crystal, space group, theory, mean interband ε2 from 800 to 2500 nm
Ti2VB2, "Immm, #71", DFT (r2SCAN), 37